Calculated properties

At the r2SCAN+rVV10 level, Pna21 MgGeN2(010) on P-31m SrSb2O6(10-12) shows an ideal work of separation of 1.79 J m-2, a shortest interfacial contact distance of 1.85 angstrom and a dipole-induced potential shift at the interface of 0.18 eV.

According to r2SCAN+rVV10, a film of RuO₂(100) on PbPo(100) (remark: this method failed a lab check: work of separation) has an ideal work of separation of 0.858 J m-2.

At the r2SCAN+rVV10 level, P6/mmm LaCu2(0001) on Fm-3m KF(100), fit 2 (remark: this method failed a lab check: work of separation) shows an ideal work of separation of 0.399 J m-2.

At the r2SCAN+rVV10 level, a film of AlN(11-20) on SrMg₂Bi₂(0001), lattice match 2 shows an ideal work of separation of 1.00 J m-2, a shortest interfacial contact distance of 2.05 angstrom and a dipole-induced potential shift at the interface of 0.266 eV.